First-principles data

formula & symmetry & system & functional & remark & result & observed \\
\hline
MgMnF5 & P-1 & - & r²SCAN+U & - & E above hull 34 meV atom⁻¹; calculated density 3.33 g/cm3 & - \\
AgMgSr & Pnma & - & r2SCAN & - & reflectivity for light of wavelength 450 nm 72 %; reflectivity for light of wavelength 550 nm 74 %; reflectivity for light of wavelength 633 nm 74 %; reflectivity for light of wavelength 650 nm 75 % & - \\
BiAuCa & P6_3mc & - & PBEsol & - & lowest zone-center optical phonon frequency (negative if imaginary) 47.86 cm^-1 & - \\
Tl3PO4 & P6_3 & - & r2SCAN & - & no 2.046; n (E ∥ c) 2.101 & - \\
Fm-3m SrSe(100) on I-42m Cu2CdSnTe4(001) & - & - & r²SCAN+rVV10 with HSE06 band edges & - & Ev(film) - Ev(substrate) -1.03 eV; Ec(film) - Ec(substrate) 1.40 eV & - \\
HfTi2Fe4As4 & Pm & - & r2SCAN & - & magnetization M 0.0 Bohr magnetons per atom & - \\
CdPtTaLi & F-43m & - & r2SCAN & - & formation enthalpy -0.3 eV per atom & - \\
PtPdMnMg & I-4m2 & - & r2SCAN & metallic, and in good metals electrons carry most of the heat & Pugh's ratio B/G 2.46; longitudinal sound velocity vL 4.52 km/s; shear wave velocity 2.32 km/s; average acoustic velocity 2.60 km/s; Debye temperature (ΘD) 312 K; minimum lattice thermal conductivity 0.83 W m-1 K-1 & - \\
BeZnTe2 & I-42d & (110) face, atoms: as cut & r²SCAN+rVV10 & - & surface ionisation energy I at the semilocal level 5.02 eV; surface electron affinity χ from a semilocal functional 2.81 eV & - \\
Sn2TeS6 & P-31m & - & r²SCAN+rVV10 shifted to the HSE06 gap & - & calculated blueshift of the absorption onset from the bandgap 0.65 eV; photon energy hν at the 10 per micron onset of direct absorption 2.09 eV; direct optical absorption coefficient α at λ = 589 nm 13 per μm; theoretical maximum power conversion efficiency of a 0.5 μm thick solar cell from direct absorption 13.8 % & - \\
SnCd2SiAs4 & I-42m & +3.6% uniaxial deformation along [100] & HSE06 & - & volume per atom 26 A^3/atom & - \\
Ti4Co2Ga5 & P2/m & - & r2SCAN & - & formation enthalpy -0.4 eV per atom & - \\
Ag3CuTl4S4 & I-42m & - & r²SCAN+rVV10 & - & hole conductivity effective mass (directional harmonic mean) 0.719 m₀; maximum zone-centre vibrational frequency of the computational cell 242.4 cm^-1 & - \\
C0.931Si0.069 & Fd-3m & chemically disordered alloy & r2SCAN & - & ⟨dNN(C–C)⟩ 1.57 Å; mean nearest-neighbour C–Si distance 1.77 Å; ⟨dNN(Si–Si)⟩ 2.02 Å & - \\
Cu2KCs3Cl6 & P-3m1 & - & r²SCAN+rVV10 shifted to the HSE06 gap & - & photon energy hν at the 1 per micron onset of direct absorption 4.89 eV; calculated blueshift of the absorption onset from the bandgap 1.17 eV; photon energy hν at the 10 per micron onset of direct absorption 5.62 eV; direct optical absorption coefficient α at λ = 589 nm 0.00 per μm; theoretical maximum power conversion efficiency of a 0.5 μm thick solar cell from direct absorption 0.2 % & - \\
C6H16GeI2P2 & P-1 & - & r²SCAN+rVV10 & - & main component Vzz of the EFG tensor at Ge -12.3 ×10²¹ V/m²; EFG asymmetry parameter η at the Ge site 0.77; absolute value of eQV_zz/h at the germanium nucleus 58.2 MHz; highest Ge NQR frequency 9.22 MHz & - \\
orthorhombic GaLiS2 & - & - & r2SCAN & signs depend on the cell's orientation & d33 (SHG) 9.48 pm/V; d31 (SHG) -4.51 pm/V; d32 (SHG) -3.84 pm/V & - \\
Ga on GaAs(001) & - & - & r²SCAN with HSE06 band edges & this method failed a lab check: a barrier's change between two contacts on one III–V crystal; this method failed a lab check: a barrier's change between two nitrides or other such compounds on Si or Ge & ΦBn 0.782 eV; ΦBp 0.444 eV & Ga on GaAs: Schottky barrier for electrons 320 meV, or 0.32 eV (single crystal, (110) face, 1e+17 carriers per cm³, n-type, metal deposited as clusters on Xe buffer layer, about 35 A coverage, approximate metal-independent value, core-level photoemission), Schottky barrier for holes 0.56 eV (single crystal, (110) face, in situ cleaved, p-type, UPS) \\
Zr2Au2In & P4/mbm & - & r2SCAN & - & absorptive part ε2 of the interband dielectric function averaged from 800 to 2500 nm 35 & - \\
Zn6RhY2 & P-3m1 & - & r2SCAN & - & abs. cross section per particle volume (small sphere in water, 400–700 nm) 17 μm²/μm³; abs. cross section per particle volume (small sphere in water, 700–1350 nm) 4.5 μm²/μm³ & - \\
zircon (ZrSiO4) & - & - & r2SCAN & - & compression modulus 226 GPa & bulk modulus 227.98 GPa (zircon, single crystal, 298 K, adiabatic, Hill average from single-crystal elastic constants, ultrasonic pulse) \\
RuKCl4 & P-1 & - & HSE06 & - & calculated VBM–CBM gap 1.9 eV & - \\
CuHg2InSe4 & I-4 & +1% biaxial strain in the (001) plane & HSE06 & - & volume per atom 27 A^3/atom & - \\
Mn2Pb2O5 & Pnma & - & r²SCAN+U & - & b-axis hole effective mass 1.9 m₀; hole effective mass along a 2.3 m₀ & - \\